trigonal C8 Si5 Ti3 (space group P3m1) was studied in MACE-MPA-0 (machine-learned potential), where its G$_{VRH}$ equals 84.44 GPa, its Young's modulus E in the Hill approximation equals 218.7 GPa, its elastic stiffness constant C$_{11}$ equals 325.6 GPa, its elastic stiffness constant C$_{12}$ equals 144.2 GPa, its elastic stiffness constant C$_{13}$ equals 103.8 GPa and its elastic stiffness constant C$_{33}$ equals 263.4 GPa.